{"compound": "Y₃TeSe₂", "space_group": "P3̄m1, trigonal", "method": "r2SCAN+rVV10", "spectral position of the reflectivity minimum [nm]": 430, "reflectivity at the bottom of the spectral dip [%]": 9}
{"compound": "VNb₂Cr₂N₅", "space_group": "Imm2, orthorhombic", "method": "HSE06", "magnetic moment [μB per atom]": 0.6}
{"compound": "ScZn₁₁", "space_group": "I4₁/amd, tetragonal", "method": "r2SCAN", "scandium 3d density of states at the Fermi energy per eV per scandium atom": 0.86, "zinc 3d density of states at the Fermi energy per eV per zinc atom": 0.005}
{"compound": "ordered In₀.₅Al₀.₅P₀.₅As₀.₅", "space_group": "R3m, rhombohedral", "system": "+1% (0001) biaxial strain", "method": "r2SCAN", "strain-induced change in total energy [meV atom⁻¹]": 2.324, "mean in-plane stress (negative in compression) [GPa]": 1.536}
{"compound": "CuCoF₄", "space_group": "Cmmm, orthorhombic", "method": "r2SCAN+U shifted to the HSE06 gap", "energy at which direct absorption first reaches 1 per micrometre [eV]": 4.03, "calculated onset energy in excess of the band gap E_g [eV]": 1.00, "energy at which direct absorption first reaches 10 per micrometre [eV]": 5.30, "α at 589 nm (direct transitions only) [per μm]": 0.00, "ideal solar conversion efficiency of a 0.5 micron thick PV cell without phonon-assisted absorption [%]": 0.1}
{"compound": "orthorhombic Sb₂Se₃", "system": "substitutional Sn on the Sb site (SnSb), 4c site (0.36, 0.25, 0.96), most favorable growth conditions for this defect", "method": "r2SCAN+rVV10 with HSE06 band edges", "remark": "further charges may be stable", "E_form (E_F at midgap) [eV]": 0.25}
{"compound": "LaIrAl₂", "space_group": "Cmcm, orthorhombic", "method": "r2SCAN", "44 component of the elastic stiffness tensor in Voigt notation [GPa]": 44.3, "55 component of the elastic stiffness tensor in Voigt notation [GPa]": 77.6, "66 component of the elastic stiffness tensor in Voigt notation [GPa]": 16.3}
{"compound": "VMoFe₂", "space_group": "P4/mmm, tetragonal", "system": "(110) face, thickness t = 3.9 Å", "method": "PBEsol", "remark": "doubtful", "specific surface energy [J/m^2]": 2.9}
{"compound": "CdSb₂", "space_group": "I4₁22, tetragonal", "method": "r2SCAN with spin–orbit coupling", "remark": "The undoped crystal's own electrons and holes change the coefficient by 10 μV/K or more up to 10¹⁸ per cm³ at 300 K, up to 10¹⁹ at 600 K and up to 10²⁰ at 900 K, and the second set's often at heavier doping and lower temperature too. Those values, of which some even have their sign reversed, hang on the gap, and on giving electrons and holes the same relaxation time. r2SCAN usually makes a gap too narrow. HSE06 gives these bands a gap of 0.34 eV", "300 K conductivity-to-relaxation-time ratio (undoped) [×10¹⁸ per Ω m s]": 0.067, "600 K conductivity-to-relaxation-time ratio (undoped) [×10¹⁸ per Ω m s]": 0.86, "900 K conductivity-to-relaxation-time ratio (undoped) [×10¹⁸ per Ω m s]": 3.0}
{"compound": "GaGeP", "space_group": "P3m1, trigonal", "system": "sheared by +4.5% between the [0001] and [112̄0] axes", "method": "r2SCAN", "lowest zone-center optical phonon frequency (negative if imaginary) [1/cm]": 65.33}
{"compound": "orthorhombic BiSbSe3", "space_group": "Pnma", "system": "neutral Se vacancy, Se-rich", "method": "r2SCAN+D4", "formation energy E_f [eV]": 1.7}
{"compound": "EuMnO3", "space_group": "Pnma", "method": "HSE06", "calculated E_g [eV]": 0.0}
{"compound": "orthorhombic ZrSi (010) on an orthorhombic Sr₃P₄ (010) substrate", "method": "r2SCAN+rVV10", "remark": "this method failed a lab check: work of separation", "W_sep [J/m^2]": 0.980}
{"compound": "Ca₂Si₅N₈", "space_group": "Cc, monoclinic", "system": "(110) face", "method": "r2SCAN", "remark": "may be polar", "specific surface energy [J/m^2]": 2.2}
{"compound": "AgBi₂TeO₈", "space_group": "C2/m, monoclinic", "method": "r2SCAN", "perceptual lightness L*": 48, "CIELAB a*": -1, "b* value": 4, "CIELAB chroma C*": 4}
{"compound": "Cu₃Ga", "space_group": "Pm3̄m, cubic", "method": "r2SCAN", "density of electronic states g(E) within roughly 0.4 eV on either side of the Fermi level [states/eV per atom]": 0.284}